Simulation summary

crystal	space group	method	result
tetragonal AgGaSe₂	P4̄m2, tetragonal	MS0	unit cell volume 99.34 Å³; number of formula units Z 1
Ba2C	P4/nmm	HSE06	conventional cell volume (Z = 2) 291.4 Å³